Calculated properties

InAlN$_2$ (P3m1) by LDA -> volume of the unit cell 50.67 Å³, number of formula units Z 1
LaZn$_2$Ge$_2$ (P-3m1) by MACE-MPA-0 (machine-learned potential) -> unit cell volume 113.6 Å³, number of atoms in the cell 5
LaFeGa5 (P4/mmm) by r2SCAN (remark: not the ground state; doubtful) -> cell volume (Z = 1) 130.2 Å³
TiTaOs$_2$ (Fm-3m) by r2SCAN -> volume of the conventional unit cell (16 atoms) 244.6 Å³
CdAlSbSe (R3m) by PBEsol -> cell volume V (hexagonal axes, 12 atoms) 343.4 Å³, volume per atom 28.62 Å³
K$_2$Nb$_2$O$_5$F (P4/mmm) by r2SCAN -> cell volume V 130.6 Å³, number of atoms in the cell 10, volume per atom 13.06 Å³
NbW (Cmmm) by vdW-DF3-opt2 -> cell volume (Z = 2) 66.66 Å³, volume per atom 16.67 Å³
Li$_3$Y$_3$AgCuZn (P-6) by r2SCAN -> conventional cell volume (Z = 1) 192.9 Å³
Sr$_3$FeSn$_2$O$_9$ (P-3m1) by MACE-MPA-0 (machine-learned potential) -> volume of the conventional unit cell 201.0 Å³, number of formula units Z 1
RuNiGe2 (P21/m) by PBEsol -> unit cell volume 110.9 Å³, number of formula units Z 2
In$_3$Ga$_3$AlSb$_7$ (R3m) by LAK -> unit cell volume (hexagonal axes, 42 atoms) 1414 Å³
α-cristobalite SiO$_2$ by Tersoff (force field) -> unit cell volume 183.7 Å³, number of atoms in the cell 12
Na3Co(BO3)2 (P-1) by PBEsol -> volume of the unit cell (12 atoms) 118.9 Å³, volume per atom 9.910 Å³
Mg(SCN)$_2$·4H$_2$O (P2$_1$/c) by r2SCAN+rVV10 -> unit cell volume (38 atoms) 453.7 Å³
hcp Li (P6$_3$/mmc) by PBEsol -> unit-cell volume (2 atoms) 40.13 Å³, volume per atom 20.07 Å³
Hf$_3$Zr$_2$N$_5$ (R-3m) by PBE -> unit-cell volume (hexagonal axes) 355.5 Å³, number of formula units Z 3